With N12, we obtain for AuAl (P-6m2, hexagonal) a conventional cell volume (Z = 1) of 36.50 Å³.